{"compound": "LaCuZnFeO6", "space_group": "Pc", "method": "r2SCAN+U", "Néel transition temperature [K]": 50, "mean-field critical temperature [K]": 73, "Weiss temperature θW [K]": -9.2, "spin-wave bandwidth [meV]": 14, "fastest spin-wave speed [km s⁻¹]": 3.8, "lowest magnon velocity [km s⁻¹]": 2.1}
{"compound": "Pd₃NiK₃O₈", "space_group": "#12", "method": "r2SCAN+U", "Néel transition temperature [K]": 23, "mean-field critical temperature [K]": 36, "Weiss temperature θW [K]": 7.8, "spin-wave bandwidth [meV]": 26, "fastest spin-wave speed [km s⁻¹]": 2.4, "lowest magnon velocity [km s⁻¹]": 1.2}
{"compound": "Tc₂Ra₃O₇", "space_group": "#139", "method": "DFT-r2SCAN", "Néel transition temperature [K]": 529, "mean-field critical temperature [K]": 954, "Weiss temperature θW [K]": -832, "spin-wave bandwidth [meV]": 191, "fastest spin-wave speed [km s⁻¹]": 75}
{"compound": "MnZn₄Se₄S", "space_group": "#44", "method": "DFT-r2SCAN", "Néel transition temperature [K]": 27, "mean-field critical temperature [K]": 181, "Weiss temperature θW [K]": -182, "spin-wave bandwidth [meV]": 19, "fastest spin-wave speed [km s⁻¹]": 12}
{"compound": "MnBaCl₅", "space_group": "#9", "method": "r2SCAN+U+rVV10", "Néel transition temperature [K]": 37, "mean-field critical temperature [K]": 94, "Weiss temperature θW [K]": -79, "spin-wave bandwidth [meV]": 13, "fastest spin-wave speed [km s⁻¹]": 9.5, "lowest magnon velocity [km s⁻¹]": 1.9}
{"compound": "MgCoP", "space_group": "Pnma", "method": "DFT-r2SCAN", "Néel transition temperature [K]": 95, "mean-field critical temperature [K]": 132, "spin-wave bandwidth [meV]": 200}
{"compound": "CrScNa₂S₄", "space_group": "#10", "method": "DFT-r2SCAN", "Néel transition temperature [K]": 27, "mean-field critical temperature [K]": 86, "Weiss temperature θW [K]": 52, "spin-wave bandwidth [meV]": 30, "fastest spin-wave speed [km s⁻¹]": 3.0}
{"compound": "WLuSr₂O₆", "space_group": "#12", "method": "r2SCAN+U", "Néel transition temperature [K]": 26, "mean-field critical temperature [K]": 60, "Weiss temperature θW [K]": -62, "spin-wave bandwidth [meV]": 32, "fastest spin-wave speed [km s⁻¹]": 22, "lowest magnon velocity [km s⁻¹]": 1.2}